Within DFT (r2SCAN), WC-type ZrS is found to have a volume of the unit cell (2 atoms) of 35.80 Å³.
Co3 Ni2 Si10 (Immm, #71) was studied in GFN1-xTB (tight binding), where its volume of the conventional unit cell (Z = 2) equals 421.0 Å³.
Within DFT (r2SCAN), Al2 Pd1 Pt8 (C2/m, #12) is found to have a unit cell volume of 328.3 Å³, a number of formula units Z of 2 and a volume per atom of 14.92 Å³.
O12 Sn1 Ti4 Zn3 (Im-3, #204) was studied in DFT (PBEsol), where its unit cell volume equals 415.9 Å³ and its number of formula units Z equals 2.
C15 ScAl2 was studied in r2SCAN+rVV10, where its unit cell volume (Z = 8) equals 429.4 Å³.
CaLa2SnO6 (P21/c) was studied in DFT (r2SCAN), where its volume of the unit cell equals 286.6 Å³ and its number of atoms in the cell equals 20.
Within DFT (r2SCAN), Nb1 W4 (R-3m, #166) is found to have a conventional cell volume (hexagonal axes) of 243.6 Å³ and a number of formula units Z of 3.
In2 K1 Se4 Tl1 (P4/mcc, #124) was studied in r2SCAN+rVV10, where its conventional cell volume (Z = 2) equals 447.0 Å³.
Te8 W1 Zr1 (P422, #89) was studied in DFT (PBE), where its unit-cell volume equals 313.2 Å³, its number of atoms in the cell equals 10 and its volume per atom equals 31.32 Å³.
β-BiI was studied in rVV10, where its unit cell volume (16 atoms) equals 659.6 Å³.
Pb2 Pd3 S2 (Pmma, #51) was studied in DFT (PBE), where its unit cell volume (Z = 2) equals 304.9 Å³.
C1 Ru2 (Pnnm, #58) was studied in HISS, where its cell volume V (Z = 2) equals 65.45 Å³.
BaSrHf2O6 (P42/mcm) was studied in DFT (PBE), where its volume of the conventional unit cell equals 287.8 Å³ and its number of atoms in the cell equals 20.
Within PET-OMAD-S (machine-learned potential), TaNb2CN2 (Immm) is found to have a cell volume of 128.8 Å³ and a number of formula units Z of 2.
Within r2SCAN+rVV10, Cl1 H1 I2 K4 (P2/m, #10) is found to have a cell volume V of 278.6 Å³ and a number of formula units Z of 1.
Within hybrid DFT (HSE06), AgTi4 (I4/mmm) is found to have a unit cell volume of 172.5 Å³, a number of formula units Z of 2 and a volume per atom of 17.25 Å³.
Within HSE06+D3, Br2 Cl1 I1 (C2/m, #12) is found to have a cell volume V of 591.8 Å³ and a number of formula units Z of 4.
B1 Mg1 Pd3 (C2, #5) was studied in DFT (r2SCAN), where its volume of the conventional unit cell (Z = 4) equals 277.6 Å³ and its volume per atom equals 13.88 Å³.
Within PBE+D3(BJ), Re3 S4 Se4 W1 (R3m, #160) is found to have a conventional cell volume (hexagonal axes, 36 atoms) of 653.3 Å³ and a volume per atom of 18.15 Å³.
B3 In2 N5 (C2, #5) was studied in DFT (PBEsol), where its unit cell volume equals 185.8 Å³ and its number of formula units Z equals 2.
Be1 Cd3 Te4 (Cm, #8) was studied in DFT (PBEsol), where its cell volume V (16 atoms) equals 494.1 Å³ and its volume per atom equals 30.88 Å³.
rhombohedral BiFeO3 (R3c) was studied in r2SCAN+rVV10, where its cell volume (hexagonal axes) equals 367.5 Å³, its number of formula units Z equals 6 and its volume per atom equals 12.25 Å³.
Within r2SCAN+rVV10, Cs8Ga7TcO16(OH)4 (P1) is found to have a unit cell volume of 673.2 Å³ and a number of formula units Z of 1.
C4 Mo1 Zr4 (I4/m, #87) was studied in DFT (PBEsol), where its volume of the conventional unit cell equals 240.1 Å³ and its number of formula units Z equals 2.
Within rigid-ion Morse (force field), monoclinic ZrO2 is found to have a cell volume V (12 atoms) of 141.6 Å³ and a volume per atom of 11.80 Å³.
Within PET-OMat-S (machine-learned potential), K2NiF4 (I4/mmm) (remark: not the ground state) is found to have a unit cell volume (14 atoms) of 219.0 Å³.
Within DFT (PBEsol), Hf5 Si6 Ti1 (C2, #5) is found to have a cell volume (24 atoms) of 391.6 Å³.
Within r2SCAN+rVV10, SnClF (Pna21) is found to have a conventional cell volume of 252.7 Å³ and a number of atoms in the cell of 12.
Within r2SCAN+rVV10, Ag1 Ca1 Sr2 (P4mm, #99) is found to have a unit cell volume (4 atoms) of 153.0 Å³.
Within PET-OMAD-S (machine-learned potential), As1 Cs4 I2 Mg2 Sb1 (P1, #1) is found to have a cell volume V (Z = 1) of 436.4 Å³.
KWO(P2O7) (P21/c) was studied in r2SCAN+U, where its cell volume V equals 693.6 Å³, its number of formula units Z equals 4 and its volume per atom equals 14.45 Å³.
Cd1 Te4 Zn3 (P63mc, #186) was studied in DFT (PBEsol), where its unit cell volume equals 470.0 Å³ and its number of formula units Z equals 2.